| Compound | Space group | Method | Remark | Magnetic moment [μB per formula unit] |
|---|---|---|---|---|
| CoCuAl2 | P4/mmm | vdW-DF-cx | - | 0.38 |
| K2HgO2 | I4/mmm | HSE | - | 0.00 |
| RuOsSi3 | Pbcn | r²SCAN | - | 0.00 |
| Ag3MnBr8 | C2/m | r2SCAN+U+rVV10 | - | 0.00 |
| Cd2InAsS2 | Cmc21 | r2SCAN+rVV10 | - | 0.00 |
| PtSb2 | Pnnm | r2SCAN+rVV10 | - | 0.00 |
| KSnS3 | P-1 | r2SCAN+rVV10 | - | 0.00 |
| Cr3Ge | Fm-3m | LDA (VWN) | another spin order may be lower | 0.55 |
| CrMnV2O8 | C2/m | SCAN | another spin order may be lower | 7.00 |
| BiB2Se6 | P2_1/c | r2SCAN+rVV10 | - | 0.00 |
| Cu2HgSnS4 | I-42m | HSE | - | 0.00 |
| Pt4Zn3Ge4 | R-3m | r²SCAN | - | 0.00 |
| C12H16CoN2O8 | Imm2 | r2SCAN+rVV10 | - | 0.00 |
| Sr3O2 | P4/mmm | r²SCAN | - | 0.02 |
| Rb2I3Br3 | Pmn2_1 | r2SCAN+rVV10 | - | 0.00 |
| Sn15GeH64 | P1 | rev-vdW-DF2 | - | 0.00 |
| Ba4PbO5 | I4 | r2SCANh | - | 0.00 |
| Hf2Pd | I4/mmm | r2SCAN+rVV10 | - | 0.00 |
| Li3Mg3P2N | I-4m2 | r²SCAN | - | 0.00 |
| Rb2CoF6 | Fm-3m | AM05 | - | 1.00 |
| La2Ni4ZnSi3 | P-4m2 | r²SCAN | - | 0.00 |
| Hf2TiN | Immm | r²SCAN | - | 0.00 |
| Fe3Se3S | R-3m | r²SCAN | another spin order may be lower | 9.59 |
| BiScSnO5 | Cmc21 | r2SCAN+rVV10 | - | 0.00 |